[r²SCAN with HSE06 band edges] Dy2OS2 (space group P21/c), interstitial Dy (remark: further charges may be stable): zero-phonon line for hole capture in charge state +2 = 2.17 eV, reorganization energy for hole capture by the q = +2 defect = 0.39 eV, average phonon energy ⟨ħω⟩ for hole trapping at a defect of charge +2 = 31 meV, lower-bound Huang-Rhys factor for capture of a hole by the defect with charge +2 = 12.6, classical activation barrier to radiationless hole capture at a centre of charge +2 = 2.02 eV, PL band maximum ħω_max for radiative capture of a VBM hole in charge state +2 = 1.78 eV